DFT results

Q: What does r2SCAN+rVV10 give for the (21-31) surface of BaCN2 [R-3m]?
A: The surface energy is 0.4 J/m2.

Task: estimate the HSE06+SOC result for valence-band holes in Ag₈SF₆ [#148].
Answer: Seebeck coefficient at 300 K (doping 1e+18 per cm³) 661 μV/K, Seebeck coefficient at 300 K (doping 1e+19 per cm³) 464 μV/K, Seebeck coefficient at 300 K (doping 1e+20 per cm³) 273 μV/K and Seebeck coefficient at 300 K (doping 1e+21 per cm³) 120 μV/K

Q: What does r2SCAN meta-GGA give for Y₂Ag₂In [#127]?
A: The electrons per atom (filled shells, Y 4d) is 2.1, the band centre from the Fermi level (filled shells, Y 4d) is -2.01 eV, the electrons per atom (filled shells, Ag 4d) is 9.7, the band centre from the Fermi level (filled shells, Ag 4d) is -5.46 eV, the electrons per atom (filled shells, In 5s) is 1.3 and the band centre from the Fermi level (filled shells, In 5s) is -5.61 eV.

Q: What does r2SCAN meta-GGA give for Hf₆NiAl₂ [#189]?
A: The plasma frequency is 3.86 eV, the rms Fermi velocity is 3.78 ×10⁵ m/s, the resistivity times mean free path is 13.5 ×10⁻¹⁶ Ω m², the lowest plasma frequency is 1.90 eV, the highest plasma frequency is 6.12 eV and the resistivity times mean free path along best axis is 5.70 ×10⁻¹⁶ Ω m².

Task: estimate the r2SCAN meta-GGA result for Sr3Ga3Ge2TaO14 [P321] (at 300 K).
Answer: lattice thermal conductivity (a) 1.4 W/(m K), lattice thermal conductivity (b) 1.4 W/(m K) and lattice thermal conductivity (c) 2.2 W/(m K)

Task: estimate the r2SCAN with HSE06 band edges result for InAlP₂(001) contacted by lanthanum (remark: this method failed a lab check: a barrier's change between two contacts on one III–V crystal; this method failed a lab check: a barrier's change between two nitrides or other such compounds on Si or Ge).
Answer: electron barrier 0.58 eV and hole barrier 1.65 eV

Q: What does HSE06 hybrid DFT give for Pt₂SnSi [#59]?
A: The theoretical band gap is 0.0 eV.

Task: estimate the r2SCAN+rVV10 result for half-Heusler ErNiSb [#216].
Answer: formation energy -1.0 eV/atom

Task: estimate the r2SCAN+rVV10 result for Na3Tl3CdCl8 [R-3m].
Answer: band centre from the valence band top (filled shells, Cl 3p) -1.83 eV

Q: What does r2SCAN meta-GGA give for La₆SnGe₂ [#71]?
A: The electrons per atom (filled shells, La 5d) is 2.2, the band centre from the Fermi level (filled shells, La 5d) is -1.34 eV, the electrons per atom (filled shells, La 4f) is 0.1, the band centre from the Fermi level (filled shells, La 4f) is -1.13 eV, the electrons per atom (filled shells, Sn 5s) is 1.4 and the band centre from the Fermi level (filled shells, Sn 5s) is -7.02 eV.

Task: estimate the r2SCAN meta-GGA result for CsCl-type CsAu [Pm-3m].
Answer: bulk over shear modulus 1.75, longitudinal sound speed 1.88 km/s, transverse sound speed 1.07 km/s, mean sound speed 1.19 km/s, Debye temperature 104 K and minimum lattice thermal conductivity 0.19 W/(m K)
Experiment gives CsAu (Pm-3m) a Debye temperature of 72 K (CsCl type, from Moessbauer data, at 1 bar, Au-197 Moessbauer).

Task: estimate the r2SCAN+rVV10 with HSE06 band edges result for orthorhombic yttrium monosilicide (111) on a tetragonal zinc fluoride (110) substrate (remark: this method failed a lab check: a barrier's change between two metals on one substrate).
Answer: electron barrier 0.306 eV and hole barrier 5.85 eV

Task: estimate the r2SCAN meta-GGA result for ErCoSi (001) [#62] (Er termination above Si) (remark: 4f moments left out).
Answer: moment within spheres of topmost atoms (Co) 1.47 μB

Task: estimate the r2SCAN+SOC result for valence-band holes in La₂BiO₅ [#14] (remark: The undoped crystal's own electrons and holes change the coefficient by 10 μV/K or more up to 10²⁰ per cm³ at 300 K, up to 10²⁰ at 600 K and up to 10²¹ at 900 K, and the second set's often at heavier doping and lower temperature too. Those values, of which some even have their sign reversed, hang on the gap, and on giving electrons and holes the same relaxation time. r2SCAN usually makes a gap too narrow. HSE06 gives these bands a gap of 0.11 eV).
Answer: Seebeck coefficient at 300 K (doping 1e+18 per cm³) -6 μV/K, Seebeck coefficient at 300 K (doping 1e+19 per cm³) 19 μV/K, Seebeck coefficient at 300 K (doping 1e+20 per cm³) 114 μV/K and Seebeck coefficient at 300 K (doping 1e+21 per cm³) 38 μV/K

Task: estimate the r2SCAN meta-GGA result for ScZrFe2 [Fm-3m].
Answer: reflectance (450 nm) 48 %, reflectance (550 nm) 57 %, reflectance (633 nm) 59 % and reflectance (650 nm) 59 %

Q: What does PBE0 give for a Hf vacancy paired with H in an interstitial position in ferroelectric orthorhombic HfO₂ (remark: v_Hf(-4) may not be converged; v_Hf can rearrange into a lower defect)?
A: The binding energy (positive if they attract) (v_Hf(-4) + H_i(+1) → v_Hf–H_i(-3)) is 2.47 eV.

Q: What does HLE17 give for Ti₂RuNiBi₂ [#122] (remark: doubtful: the gap is so narrow that the bands may be inverted)?
A: The hole mass (harmonic mean over directions) is 0.839 m_e.

Q: What does HSE06 hybrid DFT give for CsAlSi₃O₈ [#2]?
A: The theoretical band gap is 6.9 eV.

Q: What does r2SCAN meta-GGA give for a Cl dopant on a Se site (site 1 of 2) in Y₈C₃NSe₄ [#166] (1 of 8 replaced)?
A: The substitution energy is 0.1 eV.

Task: estimate the r2SCAN meta-GGA result for Sr2Pd4ZnIn3 [P-4m2].
Answer: width of hyperbolic range 0.00 eV and mean interband ε2 from 800 to 2500 nm 35

Q: What does r2SCAN+rVV10 shifted to the HSE06 gap give for Cs₂HgBr₄ [#14]?
A: The onset of direct absorption at 1 per μm is 3.69 eV, the theoretical onset above band gap is 0.03 eV, the onset of direct absorption at 10 per μm is 4.07 eV, the direct absorption at 589 nm is 0.00 per μm and the efficiency of an ideal solar cell 0.5 μm thick by direct absorption is 0.6 %.

Q: What does r2SCAN meta-GGA give for CoVO₃ [#63]?
A: The lowest optical phonon at the zone centre (negative if imaginary) is 72.57 cm⁻¹.

Task: estimate the r2SCAN meta-GGA result for Sr₄Cu₃Si [#187].
Answer: mean ε2 of the transitions between bands from 800 to 2500 nm 27.2, mean absorption of a small sphere in water from 700 to 1350 nm 8.4 μm² per μm³ and mean absorption of a small sphere in water from 400 to 700 nm 41.7 μm² per μm³

Task: estimate the r2SCAN meta-GGA result for Mn2Pd2Au [C2/m].
Answer: electrons per atom (filled shells, Mn 3d) 5.4, band centre from the Fermi level (filled shells, Mn 3d) -3.42 eV, electrons per atom (filled shells, Pd 4d) 9.4, band centre from the Fermi level (filled shells, Pd 4d) -2.96 eV, electrons per atom (filled shells, Au 5d) 9.7 and band centre from the Fermi level (filled shells, Au 5d) -5.05 eV

Q: What does r2SCAN meta-GGA give for K2Ba(CO3)2 [R-3m]?
A: The electron density of states mass is 0.76 m_e, the effective density of conduction states at 300 K is 1.7e+19 per cm³, the distance to the next conduction band is 1.81 eV, the hole mass is 3.1 m_e, the hole density of states mass is 4.2 m_e and the effective density of valence states at 300 K is 2.2e+20 per cm³.

Q: What does r2SCAN meta-GGA give for MgZrO₃ [#148] (evaluated at temperature T = 600 K)?
A: The lattice thermal conductivity within one 100 nm grain (a) is 3.3 W/(m K), the lattice thermal conductivity within one 100 nm grain (b) is 3.3 W/(m K) and the lattice thermal conductivity within one 100 nm grain (c) is 3.1 W/(m K).

Task: estimate the r2SCAN+rVV10 result for CsNiUS₃ [#63].
Answer: magnetisation 0.077 T and spin polarisation at Fermi level 100 %

Task: estimate the r2SCAN+rVV10 result for C16H8O3 [P-1].
Answer: nearest neighbours (C–H) 1.08 Å, nearest neighbours (C–O) 1.20 Å and nearest neighbours (C–C) 1.21 Å

Q: What does r2SCAN+rVV10 give for a hexagonal hafnium(0001)/cubic gallium phosphide (110) junction?
A: The shortest distance across is 2.44 Å and the interface dipole is 0.0184 eV.

Task: estimate the r2SCAN+rVV10 result for C7H3Cl2NO [P-1].
Answer: electrons per atom (filled shells, N 2p) 3.5, band centre from the valence band top (filled shells, N 2p) -3.56 eV, electrons per atom (filled shells, Cl 3p) 5.0 and band centre from the valence band top (filled shells, Cl 3p) -3.31 eV

Q: What does r2SCAN meta-GGA give for AgP₂ [#14] (evaluated at temperature T = 300 K)?
A: The cubic forces at classical thermal displacements percent of harmonic is 19, the four phonon percent of heat carrying phonons scattering is 26 and the tunnelling percent of conductivity is 10.

Task: estimate the r2SCAN+SOC result for Ag₂HgGeSe₃S [#8] (remark: The undoped crystal's own electrons and holes change the coefficient by 10 μV/K or more up to 10¹⁹ per cm³ at 600 K and up to 10²⁰ at 900 K, and the second set's often at heavier doping and lower temperature too. Those values, of which some even have their sign reversed, hang on the gap, and on giving electrons and holes the same relaxation time. r2SCAN usually makes a gap too narrow. HSE06 gives these bands a gap of 0.82 eV).
Answer: undoped Seebeck coefficient with scattering by density of states (300 K) -527 μV/K, undoped Seebeck coefficient with scattering by density of states (600 K) -254 μV/K and undoped Seebeck coefficient with scattering by density of states (900 K) -164 μV/K